thortveitite-type manganese pyroarsenate was studied in r²SCAN+U, where its density equals 4.41 g/cm³ and its energy above competing phases equals -14 meV/atom.